Calculated properties

orthorhombic strontium rhodium oxide SrRhO3 [#62] by DFT-r2SCAN → E_form -1.83 eV/atom
rhombohedral ordered In0.25Al0.75As0.25Sb0.75 [#160], at the lattice parameters of InAl3PSb3 by DFT-HSE06 → calculated electronic band gap 1.19 eV
In5Ga [Cmmm] by DFT-r2SCAN → bandwidth of hyperbolic dispersion 0.00 eV, absorptive part ε2 of the interband dielectric function averaged from 800 to 2500 nm 43
Bi4Te3S3 [Cm], (40-1) surface by r2SCAN+rVV10 → surface energy per unit area 0.35 J/m2